[HSE06] ferroelectric orthorhombic HfO2, silicon–strontium complex (Si(Hf)–Sr(Hf)) (remark: some electrons of Si_Hf–Sr_Hf(-4) may be the host's own): pairing energy (energy cost of separating the pair) for E_F at the CBM = -0.11 eV